When ZnAu2Sn (Fm-3m, No. 225) (on the lattice of MgAu2Sn) is calculated with mBEEF, the mean density of states in a window of roughly ±0.2 eV centred on E_F is 0.369 states/eV per atom and the avg. Fermi velocity v_F is 11.71 10⁵ m/s.
When Mo4InAlC2 (P-6m2) is calculated with DFT (LDA), the mean density of states in a window of roughly ±0.2 eV centred on E_F is 0.541 states/eV per atom.
We ran WC on Hf3ZrC4 (I4/mmm, No. 139) and found that its mean density of states in a window of roughly ±0.2 eV centred on E_F is 0.142 states/eV per atom.
When Sc4PtNi2Ga (R-3m, No. 166) is calculated with DFT-PBEsol, the mean density of states in a window of roughly ±0.2 eV centred on E_F is 0.652 states/eV per atom, the G_H is 45.30 GPa, the Hill-averaged Young's modulus is 120.5 GPa, the second-order elastic constant C11 is 185.8 GPa, the second-order elastic constant C12 is 89.21 GPa and the second-order elastic constant C13 is 80.12 GPa.
When Ca2WInO6 (Fm-3m, No. 225) (at 8 GPa) is calculated with LAK (remark: doubtful: the average over energy may be far from the value at the Fermi level itself, and can even change the other way), the mean density of states in a window of roughly ±0.2 eV centred on E_F is 0.718 states/eV per atom.
We ran hybrid DFT (HSE06) on Ti2Ni (I4/mcm, No. 140) and found that its mean density of states in a window of roughly ±0.2 eV centred on E_F is 0.712 states/eV per atom, its second-order elastic constant C11 is 152.2 GPa, its second-order elastic constant C12 is 222.5 GPa, its second-order elastic constant C13 is 104.0 GPa, its second-order elastic constant C33 is 190.7 GPa and its second-order elastic constant C44 is 4.88 GPa.
When Pt7Cu (Fm-3m, No. 225) is calculated with DFT-PBEsol, the mean density of states in a window of roughly ±0.2 eV centred on E_F is 1.208 states/eV per atom.
When Pb2CaNSb (P4/mmm, No. 123) is calculated with WC+SOC, the mean density of states in a window of roughly ±0.2 eV centred on E_F is 0.360 states/eV per atom.
Experimentally, MnCo2Sn (Fm-3m) has an ordered moment of 3.6 μB (L2_1, for Mn). We ran DFT-PBEsol on MnCo2Sn (Fm-3m) and found that its mean density of states in a window of roughly ±0.2 eV centred on E_F is 0.333 states/eV per atom, its avg. Fermi velocity v_F is 5.254 10⁵ m/s, its spin polarization near E_F is 83.05 % and its maximum spin magnetic moment on a single atom is 3.031 μB.
We ran HISS+SOC on a (010)-oriented slab of Nb5Ni (about 13 Å thick ({110} on the underlying cubic axes)) and found that its mean density of states in a window of roughly ±0.2 eV centred on E_F is 0.866 states/eV per atom.
We ran DFT (r2SCAN) on BaTaRuAs2 (I-4m2, No. 119) and found that its mean density of states in a window of roughly ±0.2 eV centred on E_F is 0.505 states/eV per atom, its direction-averaged ω_p is 2.977 eV, its Drude ħω_p (ab-plane component) is 3.550 eV, its bare c-axis plasma frequency ω_p,c is 1.177 eV, its orientation-averaged ρλ product is 21.18 10⁻¹⁶ Ω m² and its ab-plane ρ × λ is 15.25 10⁻¹⁶ Ω m².
We ran vdW-DF-cx on VN2S6 (R3) (+2.25% biaxial strain in the (0001) plane) and found that its mean density of states in a window of roughly ±0.2 eV centred on E_F is 0.387 states/eV per atom.
We ran DFT (r2SCAN) on TiAu4 (I4/mmm) (remark: doubtful: it relaxed to a cell whose proportions differ from the given one's by over 8%) and found that its mean density of states in a window of roughly ±0.2 eV centred on E_F is 0.412 states/eV per atom, its G_H is 23.51 GPa, its Hill-averaged Young's modulus is 66.50 GPa, its second-order elastic constant C11 is 131.7 GPa, its second-order elastic constant C12 is 122.3 GPa and its second-order elastic constant C13 is 135.3 GPa.
We ran DFT (r2SCAN) on V3SnN (Pm-3m, No. 221) and found that its mean density of states in a window of roughly ±0.2 eV centred on E_F is 0.965 states/eV per atom, its direction-averaged ω_p is 3.452 eV and its orientation-averaged ρλ product is 11.97 10⁻¹⁶ Ω m².
When CaScTaAu2 (I-4m2, No. 119) is calculated with WC, the mean density of states in a window of roughly ±0.2 eV centred on E_F is 1.244 states/eV per atom.
When a (110) slab of Co3Ga2 (P4/mmm, No. 123) (7.9 Å film) is calculated with DFT-PBEsol, the mean density of states in a window of roughly ±0.2 eV centred on E_F is 0.811 states/eV per atom, the spin polarization near E_F is -29.46 % and the maximum spin magnetic moment on a single atom is 1.839 μB.